Calculated properties

gallium vanadate (space group Cmcm, No. 63), Si$_{\mathrm{V}}$ center / r2SCAN with HSE06 band edges / transition level above valence band (0/-1): 1.76 eV / transition level below conduction band (0/-1): 3.00 eV
Mg$_6$GeO$_8$ (space group Fm$\bar{3}$m, No. 225), Mg$_{\mathrm{Ge}}$ center / hybrid DFT (HSE06) (remark: further charges may be stable) / transition level above valence band (-1/-2): 1.93 eV / transition level below conduction band (-1/-2): 4.26 eV
Ba$_2$MgAs$_2$ (barium magnesium arsenide) (space group Cmc2$_1$, No. 36), V$_{\mathrm{Ba}}$ center, Wyckoff position 4a (0, 0.04, 0) / r2SCAN+rVV10 with HSE06 band edges / transition level above valence band (-1/-2): 0.24 eV / transition level below conduction band (-1/-2): 1.22 eV
AlV$_3$O$_9$ (aluminum vanadium oxide) (space group C2/c, No. 15), Cl$_{\mathrm{O}}$ center, Wyckoff position 8f (0.17, 0.04, 0.85) / r2SCAN with HSE06 band edges (remark: further charges may be stable) / transition level above valence band (+1/0): 2.64 eV / transition level below conduction band (+1/0): 1.25 eV
aragonite-type praseodymium borate, Mg$_{\mathrm{Pr}}$ center / DD-RSH-CAM (remark: 4f levels left out) / transition level above valence band (+1/-1): 2.19 eV / transition level below conduction band (+1/-1): 5.83 eV
a-Ti–O (33.3 at.% Ti and 66.7 at.% O), F$_{\mathrm{O}}$ center, site-averaged / hybrid DFT (HSE06) (remark: this method failed its lab check; a learned potential made the glass) / transition level above valence band (+1/0): 3.59 eV / transition level below conduction band (+1/0): 0.65 eV
Al2GeO4F2 (space group Pnma), F on O's site, site 4c at 0.03 0.25 0.28 / r2SCAN with HSE06 band edges / transition level above valence band (+1/0): 4.88 eV / transition level below conduction band (+1/0): 1.59 eV / transition level above valence band (0/-1): 5.20 eV / transition level below conduction band (0/-1): 1.26 eV
C$_4$H$_2$Cl$_2$N$_4$O$_2$ (space group C2/c, No. 15), V$_{\mathrm{C}}$ center, Wyckoff position 8f (0.11, 0.43, 0.12) / r2SCAN+rVV10 with HSE06 band edges / transition level above valence band (+1/0): 0.76 eV / transition level below conduction band (+1/0): 2.74 eV / transition level above valence band (0/-1): 3.26 eV / transition level below conduction band (0/-1): 0.24 eV / transition level above valence band (-1/-2): 3.39 eV / transition level below conduction band (-1/-2): 0.11 eV
CdSnAsP (space group I2$_1$2$_1$2$_1$, No. 24), Ni$_{\mathrm{Sn}}$ center / r2SCAN+rVV10 with HSE06 band edges / transition level above valence band (0/-1): 0.32 eV / transition level below conduction band (0/-1): 0.43 eV
CuAlSeS (space group I2$_1$2$_1$2$_1$, No. 24), Si$_{\mathrm{Al}}$ center / r2SCAN with HSE06 band edges (remark: further charges may be stable) / transition level above valence band (+1/-1): 2.06 eV / transition level below conduction band (+1/-1): 0.57 eV
double perovskite Sr$_2$CaMoO$_6$, V$_{\mathrm{Mo}}$ center / r2SCAN with HSE06 band edges / transition level above valence band (-4/-6): 3.17 eV / transition level below conduction band (-4/-6): 0.62 eV
BaCaGa4O8 (space group Imm2), O vacancy, site 4d at 0 0.33 0.08 / r2SCAN with HSE06 band edges (remark: further charges may be stable) / transition level above valence band (+2/0): 2.59 eV / transition level below conduction band (+2/0): 2.34 eV
wurtzite aluminum nitride, Hf$_{\mathrm{Al}}$-Li$_{\mathrm{Al}}$ / hybrid DFT (HSE06) / transition level above valence band (+1/0): 0.69 eV / transition level below conduction band (+1/0): 4.91 eV / transition level above valence band (0/-1): 1.28 eV / transition level below conduction band (0/-1): 4.32 eV
Cu$_2$HgGeTe$_2$Se$_2$ (space group C2, No. 5), V$_{\mathrm{Cu}}$ center / r2SCAN+rVV10 with HSE06 band edges / transition level above valence band (0/-1): 0.06 eV / transition level below conduction band (0/-1): 0.36 eV
HfZrO4 (space group Pc), Al on Hf's site next to a vacancy of O, an ordered alloy / PBE0 / transition level above valence band (+2/+1): 0.92 eV / transition level above valence band (+1/0): 4.54 eV / transition level above valence band (0/-1): 4.69 eV / transition level above valence band (-1/-3): 5.89 eV
antifluorite K2PtCl6 (space group Fm-3m), interstitial Pt / r2SCAN+rVV10 with HSE06 band edges (remark: further charges may be stable) / transition level above valence band (+4/+2): 0.46 eV / transition level below conduction band (+4/+2): 2.61 eV / transition level above valence band (+2/+1): 1.53 eV / transition level below conduction band (+2/+1): 1.53 eV / transition level above valence band (+1/0): 1.96 eV / transition level below conduction band (+1/0): 1.11 eV
NaBa$_3$TaO$_6$ (sodium barium tantalum oxide) (space group R$\bar{3}$c, No. 167), V$_{\mathrm{Na}}$ center / r2SCAN with HSE06 band edges (remark: further charges may be stable) / transition level above valence band (0/-1): 0.94 eV / transition level below conduction band (0/-1): 3.98 eV
a-Al–Mg–O (28.6 at.% Al, 14.3 at.% Mg and 57.1 at.% O), C$_{\mathrm{i}}$ center, site-averaged / hybrid DFT (HSE06) (remark: this method failed its lab check; a learned potential made the glass; often metastable) / transition level above valence band (+1/-2): 3.65 eV / transition level below conduction band (+1/-2): 1.52 eV
beta-silicon nitride (space group P6$_3$/m, No. 176), C$_{\mathrm{Si}}$-V$_{\mathrm{Si}}$ / DFT (r2SCAN) (remark: C_Si–v_Si(-4) may not be converged; some electrons of C_Si–v_Si(-6) may be the host's own; C_Si–v_Si(-6) may not be converged; C_Si–v_Si can rearrange into a lower defect) / transition level above valence band (-4/-6): 4.69 eV
Y3Au3Bi4 (space group I-43d), Sn on Bi's site / r2SCAN+rVV10 with HSE06 band edges / transition level above valence band (0/-1): 0.06 eV / transition level below conduction band (0/-1): 0.69 eV
ordered MgTe$_{0.5}$Se$_{0.5}$ (space group I$\bar{4}$2d, No. 122), V$_{\mathrm{Se}}$ center / hybrid DFT (HSE06) / transition level above valence band (+2/0): 1.62 eV / transition level below conduction band (+2/0): 1.65 eV / transition level above valence band (0/-1): 3.10 eV / transition level below conduction band (0/-1): 0.17 eV
rhombohedral Bi2Se3 (space group R-3m), Se on Bi's site / r2SCAN+rVV10 with HSE06 band edges (remark: further charges may be stable) / transition level above valence band (+1/-1): 0.40 eV / transition level below conduction band (+1/-1): 0.42 eV
magnesium thioaluminate (space group Pnma, No. 62), Al$_{\mathrm{Mg}}$ center / hybrid DFT (HSE06) (remark: further charges may be stable) / transition level above valence band (+1/0): 3.61 eV / transition level below conduction band (+1/0): 0.46 eV
low-temperature germanium disulfide (space group Fdd2, No. 43), Ga$_{\mathrm{Ge}}$ center, Wyckoff position 8a (0, 0, 0) / r2SCAN+rVV10 with HSE06 band edges (remark: further charges may be stable) / transition level above valence band (0/-1): 1.09 eV / transition level below conduction band (0/-1): 2.44 eV
rock-salt barium selenide, La$_{\mathrm{Ba}}$ center / r2SCAN+rVV10 with HSE06 band edges / transition level above valence band (+1/0): 2.77 eV / transition level below conduction band (+1/0): 0.04 eV
strontium gallate (space group P2$_1$, No. 4), Ga$_{\mathrm{Sr}}$ center, Wyckoff position 2a (0.2, 0, 0.04) / r2SCAN with HSE06 band edges / transition level above valence band (+1/0): 3.33 eV / transition level below conduction band (+1/0): 1.47 eV / transition level above valence band (0/-1): 3.56 eV / transition level below conduction band (0/-1): 1.25 eV
nordenskiöldine (CaSn(BO$_3$)$_2$), Sn$_{\mathrm{Ca}}$ center / hybrid DFT (HSE06) (remark: further charges may be stable) / transition level above valence band (+2/0): 2.85 eV / transition level below conduction band (+2/0): 3.03 eV
CuZn$_2$AlS$_4$ (copper zinc aluminum sulfide) (space group I$\bar{4}$2m, No. 121), Cu$_{\mathrm{Zn}}$ center / r2SCAN with HSE06 band edges (remark: further charges may be stable) / transition level above valence band (0/-1): 1.09 eV / transition level below conduction band (0/-1): 1.99 eV
baddeleyite-type NbON (space group P21/c), Co on Nb's site / hybrid DFT (HSE06) / transition level above valence band (+1/0): 0.17 eV / transition level below conduction band (+1/0): 2.60 eV / transition level above valence band (0/-2): 0.99 eV / transition level below conduction band (0/-2): 1.77 eV / transition level above valence band (-2/-3): 1.60 eV / transition level below conduction band (-2/-3): 1.17 eV
rock-salt barium sulfide, Sr$_{\mathrm{Ba}}$ center / hybrid DFT (HSE06) (remark: further charges may be stable) / transition level above valence band (+2/0): 0.06 eV / transition level below conduction band (+2/0): 3.05 eV
W$_3$Se$_4$S$_2$ (space group P$\bar{6}$m2, No. 187), F$_{\mathrm{Se}}$ center, at (x, y, z) = (0, 0, 0.4), Wyckoff 2g / hybrid DFT (HSE06) (remark: further charges may be stable; The perfect crystal gains by a distortion that a defect or a carrier set off in another calculation, so it is probably unstable at 0 K, and these numbers are for the undistorted form) / transition level above valence band (+1/0): 0.91 eV / transition level below conduction band (+1/0): 0.16 eV
rubidium tetrachlorocadmate (space group I4/mmm, No. 139), Li$_{\mathrm{Cd}}$ center / hybrid DFT (HSE06) (remark: further charges may be stable) / transition level above valence band (0/-1): 0.81 eV / transition level below conduction band (0/-1): 3.77 eV